Simulation summary

ceria (CeO2) in Fm-3m, +1.5% biaxial strain in the (001) plane by LDA → harmonic mean of the directional hole effective masses 1.419 m_0
half-Heusler ScNiSb in F-43m, +1% biaxial strain in the (111) plane, other dimensions held by HSE06 → calculated smallest valence-to-conduction band gap at the same k-point 1.605 eV
TlMn2CrO6 in P-1 by r2SCAN+rVV10 → calculated band-gap energy 1.11 eV
hexagonal YIn2 in P6/mmm by r2SCAN → calculated density 7.00 g/cc, crystal binding energy relative to isolated atoms 3.52 eV atom⁻¹, DOS(EF) 0.446 per eV per atom
rhombohedral RbDySe2 in R-3m by HSE06 (remark: 4f levels left out) → calculated minimum direct band gap 3.57 eV
HfTaNb2C4 in P4/mmm by MACE-MPA-0 (machine-learned potential) (remark: without LO-TO splitting) → highest phonon wavenumber at q = 0 (without LO–TO splitting) 602 cm⁻¹
cubic CsAu (cesium auride) in Pm-3m, +1.6% biaxial strain in the (110) plane by PBEsol → longitudinal sound velocity vl (polycrystalline) 1.784 km s⁻¹, polycrystalline shear wave velocity 1.019 km s⁻¹, Debye temperature from elastic constants 101.5 K; vs lab value: unstrained CsAu (CsCl type, Pm-3m): Debye temperature = 72 K (4.2 K, from recoil-free fraction relative to metallic Au, at 1 bar, 197Au Mössbauer spectroscopy)
ZnTe with 1% CdTe, doped with 10^17.5 cm⁻³ As, grown at 700 °C with anion share 0.5 by r2SCAN → log₁₀ of the hole density in cm⁻³ 17.75, chemical-potential supersaturation -0.819 eV
orthorhombic NbVO4 in Pna21 by r2SCAN+rVV10 → calculated minimum direct band gap 0.39 eV
alpha-chromia, double counting: following, kelvin: 600 by PBEsol+DMFT at 600 K, paramagnetic → DMFT band gap in the paramagnetic phase 2.3 eV, largest screened local moment along one axis from paramagnetic DMFT 2.9 μ_B, largest unscreened (instantaneous) local moment along one axis within DMFT 3.05 μ_B; vs lab value: Cr2O3 (R-3c): band gap = 3.3 eV (mostly optical)
orthorhombic SrMgSi in Pnma by r2SCAN → ΔEf -0.47 eV atom⁻¹
Ba5Ge3 in I4/mcm by r2SCAN → current spin polarization (I_maj − I_min)/(I_maj + I_min) 0.0 %, minimum plasma frequency over all directions 0.85 eV, maximum plasma frequency over all directions 1.50 eV, bulk resistivity times mean free path, ρ0λ 92.6 10⁻¹⁶ Ω m², product of bulk resistivity and mean free path along the most favourable axis 74.0 10⁻¹⁶ Ω m², resistivity–mean free path product along the least favorable axis 186.7 10⁻¹⁶ Ω m²